Calculations on TlHgO (C2/m) with r²SCAN+rVV10 yield a m_e* along b of 0.15 m_0, a m_e* at 15° from a of 0.25 m_0 and an electron m* at 15° relative to the a–b plane normal of 0.49 m_0.
Calculations on KAsF₄ (C2) with DFT-PBEsol yield an average high-frequency dielectric constant of 2.225 and a static refractive index n(0) averaged over directions of 1.492.
With DFT-r2SCAN, we obtain for ordered Mg₀.₅Zn₀.₅TeO₃ (C2/c) a m*_DOS (electrons) of 2.3 m_0, an effective density of states in the conduction band at 300 K of 8.6e+19 cm^-3, a gap to the next-higher conduction band of 0.00 eV, a hole effective mass m_p* of 2.2 m_0, a valence band DOS mass of 4.2 m_0 and a N_v at 300 K of 2.2e+20 cm^-3.
With DFT-r2SCAN, we obtain for Fe2Ni8Pd (C2/m) a volume magnetization μ_0M of 1.13 T and a Fermi-level spin polarization of -67 %.